First-principles data

Crystal	Space group	Theory	Direct absorption onset at α = 1 μm⁻¹ [eV]	Calculated absorption threshold measured from the band-gap energy [eV]	Direct absorption onset at α = 10 μm⁻¹ [eV]	Direct absorption coefficient at 589 nm [per μm]	Theoretical maximum power conversion efficiency of a 0.5 μm thick solar cell from direct absorption [%]
CsKSiF6	P312	r2SCAN shifted to the HSE06 gap	9.18	0.75	11.15	0.00	0.0
BaSrH3Br	P3m1	r2SCAN shifted to the HSE06 gap	3.49	0.46	3.72	0.00	1.5
BaF$_6$Mn	#148	r2SCAN+U shifted to the HSE06 gap	5.67	0.13	6.32	0.00	0.0
O$_7$RbSbZn$_4$	#186	r2SCAN shifted to the HSE06 gap	2.88	0.03	3.87	0.00	5.9